C$_{10}$H$_{22}$MgO$_{2}$ [C2/c, No. 15] by r2SCAN+rVV10 => volume 8 Å³ per atom
siderite (CFeO$_{3}$), r2SCAN+U relaxed structure by HSE (remark: on the structure from r²SCAN+U, of the electrons alone, at long wavelengths) => refractive index 1.79, birefringence 0.232 [lab value: refractive index = 1.789 (calcite type, geometric mean of ordinary (twice) and extraordinary indices), size of the birefringence = 0.24 (siderite, at 589 nm)]
C$_{14}$H$_{14}$Mn$_{2}$N$_{2}$O$_{16}$P$_{2}$ [P$\bar{1}$, No. 2] by r2SCAN+rVV10 => energy of formation -0.9 eV per atom
Ta5C6 [Cmmm] by r²SCAN => calculated band gap 0.0 eV
GeLaPt$_{2}$ (001) surface [Pnma, No. 62], t$_{film}$ = 8.8 Å by r2SCAN+SOC => work function 3.3 eV
CaIr$_{9}$La$_{2}$ [R$\bar{3}$m, No. 166] by r²SCAN => mean Bader basin volume (Ca) 12.5 Å³, mean Bader basin volume (La) 19.1 Å³, mean Bader basin volume (Ir) 18.8 Å³
Zr5Ti4Ir4 [I4/m] by r²SCAN => field gradient Vzz (Ti) 5.36 ×10²¹ V/m², field gradient's asymmetry (Ti) 0.04, quadrupole coupling size (Ti) 32.0 MHz, highest NQR line (Ti) 6.86 MHz
SrCaMgSbP [Cmc21], electrons by r2SCAN + SOC => highest power factor over relaxation time (with a coefficient of at least 100 microvolt per K, 600 K) 11 ×10¹⁰ W/(m K² s)
AlNi$_{2}$Ti$_{5}$Zr$_{2}$ [P4/mbm, No. 127] by r²SCAN => reflectance (450 nm) 54 %, reflectance (550 nm) 58 %, reflectance (633 nm) 59 %, reflectance (650 nm) 59 %
ordered Cd$_{0.5}$Zn$_{0.5}$Te [P$\bar{4}$m2, No. 115] by HSE => volume 32 Å³ per atom
Sc6IrAl5 [Cmmm], 193Ir Mössbauer spectrum by r²SCAN => isomer shift against Ir metal (Ir) 1.23 mm/s
BeSe$_{3}$Si [Cm, No. 8] by r²SCAN => energy of formation -0.6 eV per atom
ZrMnGe2 [P4/nmm] by r²SCAN => interband ε2 (3 eV) 17, interband ε2 (5 eV) 12
FeTi [R$\bar{3}$m, No. 166] by r²SCAN => transverse speed of sound in a polycrystal 4.107 km/s, elastic Debye temperature 583.0 K [lab value: FeTi (CsCl type, Pm-3m): Debye temperature = 529 K (Mossbauer lattice temperature from 78-295 K slope, bare Fe atom mass assumed, 57Fe Mossbauer recoil-free fraction)]
HLi$_{4}$Si$_{2}$ [Cmmm, No. 65] by r²SCAN => elastic constant (C44) 31.7 GPa, elastic constant (C55) 44.3 GPa, elastic constant (C66) 47.9 GPa
AlBi2S4I [C2/m], biaxially strained by -2% in the (001) plane by GGA-PBEsol => calculated band gap 1.3 eV